First-principles data

Ag4Mg3Sn2 in C2/m, No. 12
functional: r2SCAN
volume: 21.1 Å³/atom

Hg4MgSe2Te3 in I-4m2, No. 119
functional: PET-MAD-S 1.6 (machine-learned potential)
lowest optical phonon at the zone centre (negative if imaginary): 17.66 cm⁻¹